Simulation summary

[DFT (r2SCAN)] Au1 Rh2 Zr6 (I4/mcm): total magnetic moment = 0.00 μB/formula unit
[DFT (r2SCAN)] GaIrSe (Pmn21): total magnetic moment = 0.00 μB/formula unit
[DFT (r2SCAN)] B3 Cu3 Mg1 Ni9 Tb2 (R3̄m) (remark: 4f moments left out): total magnetic moment = 0.00 μB/formula unit
[DFT (r2SCAN)] Laves phase CsBi₂: total magnetic moment = 0.00 μB/formula unit
[DFT (r2SCAN)] O8 Po1 W2 (Fd3̄m): total magnetic moment = 0.00 μB/formula unit
[DFT (PBE)] CaZrFe4 (F-43m) (remark: another spin order may be lower): total magnetic moment = 5.50 μB/formula unit
[r2SCAN+rVV10] NaAlSbAs3 (Pnma): total magnetic moment = 0.00 μB/formula unit
[DFT (r2SCAN)] Zn2 Zr1 (P6₃/mmc): total magnetic moment = 0.00 μB/formula unit
[r2SCAN+U+rVV10] Cs3 Fe1 I5 (I4/mcm) (remark: the magnetic order is undecided): total magnetic moment = 4.00 μB/formula unit
[DFT (r2SCAN)] Fe1 Mn2 Si6 (P4/mmm): total magnetic moment = 0.00 μB/formula unit
[DFT (PBE)] Sc3TiFe2Si4 (Cm): total magnetic moment = 0.00 μB/formula unit
[PBE+U] CdCoF4 (I41/a): total magnetic moment = 0.00 μB/formula unit
[DFT (PBE)] Fe4 Ge6 Pb1 (I4̄2m) (remark: another spin order may be lower): total magnetic moment = 1.92 μB/formula unit
[DFT (r2SCAN)] Li8 N2 Se1 (I4₁md): total magnetic moment = 0.00 μB/formula unit
[DFT (r2SCAN)] Ba1 Mg5 P4 (P3̄m1): total magnetic moment = 0.00 μB/formula unit
[r2SCAN+rVV10] Cu4 Ni1 Se4 Ti1 (C2): total magnetic moment = 0.00 μB/formula unit